| formula | space group | theory | result |
|---|---|---|---|
| In3B4P4As3 | R3m | hybrid DFT (HSE06) | cell volume (hexagonal axes) 728.1 Å³; number of formula units Z 3; volume per atom 17.34 Å³ |
| FeICl2 | C2 | DFT (PBE) | unit-cell volume (16 atoms) 673.3 Å³ |